Computed values

r2SCAN+rVV10 predicts that the Cr1 O4 Pd1(100) surface in No. 65 (t_film = 9.4 Å) has a total magnetic moment per atom of 0.2 Bohr magnetons per atom.
r2SCAN predicts that Ac2 Au4 Ba1 La2 in No. 71 has a total magnetic moment per atom of 0.0 Bohr magnetons per atom.
r2SCAN+rVV10 predicts that U(C₂O₄)₂·2H₂O in No. 15 has a total magnetic moment per atom of 0.1 Bohr magnetons per atom.
r2SCAN+rVV10 gives Ag2 Ca1 Cl8 Np1 in No. 10 a total magnetic moment per atom of 0.0 Bohr magnetons per atom.
r2SCAN gives Na3GdI6 in C2 (remark: the magnetic order is undecided) a total magnetic moment per atom of 0.7 Bohr magnetons per atom.
mBEEF gives Ag1 Mn1 O2 in No. 12 (under biaxial strain of +1% in the (100) plane) (remark: not the ground state) a total magnetic moment per atom of 1.0 Bohr magnetons per atom.
optB88-vdW gives Mg5 Mn1 Pt6 in No. 71 (remark: not the ground state) a total magnetic moment per atom of 0.4 Bohr magnetons per atom.
HSE06 predicts that Ni1 Pt7 in No. 225 (ferromagnetic order) has a total magnetic moment per atom of 0.6 Bohr magnetons per atom.
r2SCAN gives Co2 Ga4 Ru1 in No. 123 a total magnetic moment per atom of 0.1 Bohr magnetons per atom.
r2SCAN gives Cr2MnZn in P4mm a total magnetic moment per atom of 0.0 Bohr magnetons per atom.
r2SCAN+rVV10 gives Ca2 Ge1 Se3 in No. 8 a total magnetic moment per atom of 0.0 Bohr magnetons per atom.
revTPSS gives Co1 Cu1 Ni1 in No. 107 a total magnetic moment per atom of 0.7 Bohr magnetons per atom.
r2SCAN predicts that chromium gallium carbide in No. 12 has a total magnetic moment per atom of 1.1 Bohr magnetons per atom.
r2SCAN+U predicts that Ba1 Cu2 O10 Sr1 Y4 in No. 26 has a total magnetic moment per atom of 0.0 Bohr magnetons per atom.
r2SCAN predicts that Mg11 S16 Ti1 Zn4 in No. 42 (remark: the magnetic order is undecided) has a total magnetic moment per atom of 0.1 Bohr magnetons per atom.
r2SCAN+rVV10 predicts that RbAgMnTe2 in Cmme has a total magnetic moment per atom of 0.0 Bohr magnetons per atom.